Calculated properties

At the DFT-r2SCAN level, tetragonal TiCu₄Te₄ in I4̄2m (temp. 600 K) shows a frequency at 50% cumulative lattice thermal conductivity of 28 cm-1 and a frequency at 90% cumulative lattice thermal conductivity of 60 cm-1.
According to DFT-PBEsol, HfGe in Pnma (on the lattice of HfSi) has an average nearest-neighbor distance ⟨dNN⟩ of 2.593 Å and an average of the 9 shortest interatomic distances from the Ge site of 2.688 Å.
According to r²SCAN+U shifted to the HSE06 gap, trigonal CoLaSeO₆ in P312 has a refractive index in the long-wavelength limit of 2.04, a high-frequency dielectric constant ε∞ of 4.16, an index of refraction at 589 nm of 2.09, a birefringence in the long-wavelength limit of 0.061, a Δn(589 nm) of 0.073 and an Abbe coefficient of 29.
At the DFT-r2SCAN level, orthorhombic Ag₃Pd₂La₃ in Cmcm shows an unscreened plasma energy of the conduction electrons of 2.81 eV, a minimum principal-axis bare plasma energy ħω_p,min of 2.08 eV, a lowest plasmon excitation energy of 10.44 eV, a quasi-static Q_LSPR (−ε1/ε2) at 633 nm of 0.13, an αs (opaque sample) of 44 % and a T_lum (film thickness 10 nm) of 34 %.
According to DFT-HSE06, ZnMo8O10 in I41md (remark: k-mesh untested; metallic, and in good metals electrons carry most of the heat; the lattice part leaves out scattering by electrons, so may be too high) has a κph(300 K) along a from HSE06 Boltzmann transport calculations of 12.61 W/m-K, a lattice contribution to the thermal conductivity along b at 300 K (Boltzmann transport, HSE06 hybrid functional) of 12.61 W/m-K, a lattice thermal conductivity along the c axis at 300 K (BTE, HSE06) of 12.87 W/m-K, a directionally averaged lattice thermal conductivity κL of the isotopically pure crystal at 300 K from the HSE06 phonon BTE of 13.07 W/m-K and a κL along the highest-κL direction (BTE, HSE06, 300 K) of 12.87 W/m-K.
At the DFT-r2SCAN level, half-Heusler PtMgSb (remark: without LO-TO splitting) shows a highest phonon wavenumber at q = 0 (without LO–TO splitting) of 238 cm-1.
According to r²SCAN+rVV10, monoclinic YCaBa₂Te₄ in P2/m has an absorption cross section per unit volume of a small sphere in water from 400 to 700 nm of 2.2 μm²/μm³ and an absorption cross section per unit volume of a small sphere in water from 700 to 1350 nm of 13 μm²/μm³.
At the r²SCAN with HSE06 band edges level, magnesium on the gallium site in monoclinic Ga₂S₃ in Cc (Wyckoff 4a (0, 0.07, 0), at the chemical potential limit that most favors the defect) (remark: further charges may be stable) shows a defect formation energy at the valence band maximum (q = 0) of 1.01 eV and a defect formation energy at the valence band maximum (q = -1) of 1.87 eV.
At the r²SCAN+rVV10 level, trigonal Cu₆Cs₄S₅ in P31m shows an E_f of -0.74 eV per atom.
According to DFT-r2SCAN, YNi2In3 in Cmcm has an intensity reflection coefficient at 450 nm of 53 %, an intensity reflection coefficient at 550 nm of 53 %, an intensity reflection coefficient at 633 nm of 55 % and an intensity reflection coefficient at 650 nm of 56 %.
At the DFT-r2SCAN level, monoclinic PuNpAc₂N₆ in P2₁/c shows a CB effective mass me* at 11° from the a* direction of 2.2 m_e, a me*[010] of 4.0 m_e and a me* at 11° from c of 7.2 m_e.
According to GW (G0W0@HSE06), triclinic C₁₂H₁₄N₄O₆Hg in P1̄ (in the unit cell of C₁₂H₁₄N₄O₆Zn) has a computed lowest direct band-gap energy E_dir of 5.291 eV.
At the DFT-r2SCAN level, cubic PuYTl₂O₆ in Fm3̄m shows an electron effective mass mn* (density of states) of 28 m_e, a Nc at 300 K of 3.7e+21 per cm³, a separation between the lowest conduction band and the next one of the same spin of 0.00 eV, an effective mass of a hole (m*h) of 0.61 m_e, a valence-band density-of-states effective mass of 1.6 m_e and a Nv at 300 K of 5.3e+19 per cm³.
According to r²SCAN+rVV10, orthorhombic MnTi₃ in Immm has a theoretical density of 5.49 g/cm^3, an energy above the lowest-energy combination of other phases of 1 meV/atom, a cohesion energy of 4.62 eV per atom and an electronic density of states at the Fermi level N(EF) of 0.66 per eV per atom.
According to DFT-r2SCAN, Si clathrate V has a valence-band separation Ev1 − Ev2 of 0.00 eV.
At the DFT-r2SCAN level, orthorhombic Cu₃AsSe₂S₂ in Fmm2 shows an EFG tensor eigenvalue Vzz for S of 17.3 ×10²¹ V/m², an EFG asymmetry (S) of 0.00, an absolute value of the nuclear quadrupole coupling constant of sulfur of 29.1 MHz and a maximum sulfur nuclear quadrupole resonance (NQR) frequency of 14.5 MHz.
According to DFT-HSE06, hexagonal ZnCd₂S₃(101̄0) surface in P6₃mc (6.9 Å slab) has a specific surface energy of 0.33 J m-2.
At the r²SCAN+rVV10 level, triclinic C₁₄H₁₀N₂O in P1̄ shows a rate of change of the band gap with pressure of -53.5 meV/GPa, a computed volume deformation potential of the band gap aV of 0.64 eV, a computed change in the smallest direct energy gap per unit volumetric strain of 0.47 eV and an inverse volume compressibility of 11.9 GPa.
According to DFT-HSE06, monoclinic TiY₄O₄Se₄ in C2/m has a high-frequency dielectric constant ε∞ of 6.67, an optical refractive index of 2.58, a refractive index anisotropy (Δn) of 0.631, an electronic zero-frequency reflectivity R(0) of 0.195 and an electronic polarizability of 38.8 Å³ per formula unit.
At the r²SCAN+rVV10 level, tetragonal Mg₃NTe₂ in P4/nmm shows a cell volume per atom of 21.6 Å³ per atom.
According to rVV10, α-Zn₃P₂ in P4₂/nmc has a computed energy band gap of 0.30 eV. Experimentally, it has a band gap of 1.5 eV.
At the r²SCAN shifted to the HSE06 gap level, AgScSnSeS2 in Cmcm shows a computed absorption onset relative to the band gap of 0.76 eV, an E_onset (direct absorption, α = 10/μm) of 2.17 eV, an α_dir(589 nm) of 2.5 per μm and an ideal PCE at 0.5 μm absorber thickness (direct transitions only) of 11.6 %.
At the MACE-MPA-0 (machine-learned potential) level, MnAu5 in P-62m (at 3 GPa) shows a lowest q = 0 optical phonon frequency ν_opt (minus sign if imaginary) of 49.10 cm-1.
According to DFT-HSE06, lithium on the strontium site in monoclinic Bi₂Sr₂O₂S₃ in C2/m has a (0/-) thermodynamic transition level above the valence band edge of 0.00 eV and a (0/-) thermodynamic transition level below the conduction band edge of 2.08 eV.